Calculated properties

Crystal	Symmetry	System	Method	Remark	Result
Mg₂La₂Ag₃AuIn₂	C2, no. 5	in the Mg₂La₂Ag₃AuAl₂ lattice	r2SCAN	-	lowest optical phonon at the zone centre (negative if imaginary) 40.27 cm⁻¹
Ca₂NiCu₃Sn₄	P-4m2, no. 115	-	r2SCAN	-	energy of formation -0.3 eV per atom
VMn2NiP2	Pmc21	(102) surface, ending in P over V	r2SCAN	-	work function 4.4 eV
K₂Cu₂(SeO₃)₃	P2₁/c, no. 14	-	r2SCAN+U	-	energy of formation -1.2 eV per atom
Ag2ZnSiSe4	I-4	F on Se's site	r2SCAN with HSE06 band edges	-	transition level above valence band (+1/-1) 1.76 eV; transition level below conduction band (+1/-1) 0.21 eV
MnPd₃O₆	Cmmm, no. 65	-	r2SCAN+U	-	electron mass (along b) 0.89 m_e; electron mass (along a) 1.5 m_e; electron mass (along c) 1.7 m_e
P63/mmc Cr2AlC(0001) on P63/m Si3N4(0001)	-	-	r2SCAN+rVV10	this method failed a lab check: work of separation	work of separation 4.11 J/m²
Y₂IrSi	Amm2, no. 38	-	r2SCAN	-	colour CIELAB (L*) 79; colour CIELAB (a*) 1; colour CIELAB (b*) 0.00; colour CIELAB (C*) 1
Mg₄IrPtSi₂	P-6m2, no. 187	-	PET-OMat-S (machine-learned potential)	-	lowest optical phonon at the zone centre (negative if imaginary) 79.38 cm⁻¹
CuMn14Se14At	I-4	-	r2SCAN	-	energy of formation -0.9 eV per atom
YZnGe	P6₃/mmc, no. 194	-	r2SCAN	metallic, and in good metals electrons carry most of the heat	bulk over shear modulus 1.37; longitudinal sound speed 5.26 km/s; transverse sound speed 3.20 km/s; mean sound speed 3.53 km/s; Debye temperature 386 K; minimum lattice thermal conductivity 0.87 W/(m K)
YMg₃Zn₄	P4/mmm, no. 123	-	r2SCAN	-	states at the Fermi level 0.43 per eV per atom
Ag4PdCu3	C2/m	-	EAM (force field)	-	volume 15 Å³ per atom
Sc₂ZrGaC	P4/mmm, no. 123	-	r2SCAN	-	electrons per atom (filled shells, Ga 4p) 2.8; band centre from the Fermi level (filled shells, Ga 4p) -1.90 eV; electrons per atom (filled shells, C 2p) 3.4; band centre from the Fermi level (filled shells, C 2p) -3.04 eV
Lu7YO12	I212121	-	r2SCAN	-	powder d 0.12 pm/V; largest d with pump and harmonic polarised alike 0.16 pm/V; Miller ratio 0.005 pm/V
InS	P-6m2, no. 187	-	HSE06+SOC	-	undoped Seebeck coefficient (900 K) -404 μV/K